First-principles data

We ran r2SCAN+D3(BJ) on RbLiSe (space group P4/nmm) (-1.2% uniaxial deformation along [100]) and found that its volume is 25.7 Å^3/atom.
When BaMgIn3 (space group I-4m2) (-0.75% uniaxial strain along [100]) is calculated with SevenNet-0 (machine-learned potential), the volume is 30.5 Å^3/atom.